Simulation summary

Calculations on Gd (gadolinium) [#166] with r²SCAN yield a unit cell volume (hexagonal axes) of 308.8 Å³ and a number of atoms in the cell of 9.

Calculations on KNaLa₁₄Ge₇Te₈ [#160] with r²SCAN yield a cell volume V (hexagonal axes) of 3108 Å³ and a number of formula units Z of 3.

Calculations on AgSbO₃ (silver antimonate) [#216] with r²SCAN yield a conventional cell volume of 1086 Å³ and a number of formula units Z of 16.

Calculations on YZrCd2 [P4/mmm] with HSE yield a volume of the unit cell (4 atoms) of 95.06 Å³.

Calculations on PbCdSe₂ [#156] with LDA yield a unit-cell volume (4 atoms) of 127.0 Å³.

With GGA-PBEsol, we obtain for AlGaP₂ [#8] a volume of the unit cell of 486.9 Å³, a number of formula units Z of 6 and a volume per atom of 20.29 Å³.

Calculations on Sr2GaTaO6 [Fm-3m] with MACE-MPA-0 (machine-learned potential) yield a unit cell volume of 508.8 Å³ and a number of formula units Z of 4.

With r²SCAN+rVV10, we obtain for WSe₂ (tungsten diselenide) [#187] a cell volume (Z = 3) of 192.6 Å³ and a volume per atom of 21.40 Å³.

Calculations on Ag2ZnSnS4 [Pmn21] with r²SCAN yield a volume of the conventional unit cell of 367.5 Å³, a number of atoms in the cell of 16 and a volume per atom of 22.97 Å³.

Calculations on CuAl [#123] with r²SCAN yield a cell volume (Z = 1) of 25.92 Å³.

Calculations on ZrS₂I₂ [#2] with r²SCAN+D3(BJ) yield a unit cell volume of 309.3 Å³, a number of atoms in the cell of 10 and a volume per atom of 30.93 Å³.

Calculations on triclinic Mn₄Al₁₁ with r²SCAN yield a unit cell volume (Z = 1) of 213.0 Å³.

Calculations on Ir₂Si [#225] with GGA-PBE yield a unit-cell volume of 180.2 Å³ and a number of atoms in the cell of 12.

Calculations on Pd2Ge [P63/mmc] with SCAN+rVV10 yield a unit cell volume (6 atoms) of 87.99 Å³.

With GGA-PBE, we obtain for monoclinic AlGaO₃ [#12] a volume of the unit cell (Z = 4) of 193.4 Å³.

With Stillinger-Weber (force field), we obtain for CdHg₂Te₂Se [#36] a unit cell volume (Z = 4) of 760.5 Å³.

With r²SCAN, we obtain for TiNb₂Mo₃ [#65] a volume of the conventional unit cell of 196.5 Å³ and a number of atoms in the cell of 12.

Calculations on B2 RhGa with rev-vdW-DF2 yield a volume of the conventional unit cell (Z = 1) of 27.58 Å³.

With r²SCAN+D3(BJ), we obtain for NdOI [P4/nmm] (remark: doubtful: the cell isn't fully relaxed) a unit cell volume of 150.5 Å³ and a number of atoms in the cell of 6.

Calculations on cubic PbZrO3 [Pm-3m] with LDA yield a volume of the unit cell (5 atoms) of 69.68 Å³ and a volume per atom of 13.94 Å³.

Calculations on MoRu [P-3m1] with GGA-PBEsol yield a unit cell volume of 115.5 Å³ and a number of formula units Z of 4.

Calculations on Rb₂HgSe [#225] with r²SCAN+rVV10 yield a unit cell volume (16 atoms) of 542.9 Å³.

With PET-MAD-S 1.6 (machine-learned potential), we obtain for WPd [P4/nmm] a volume of the unit cell (4 atoms) of 61.74 Å³ and a volume per atom of 15.43 Å³.

Calculations on WB [P21/m] with LDA yield a cell volume (4 atoms) of 40.56 Å³.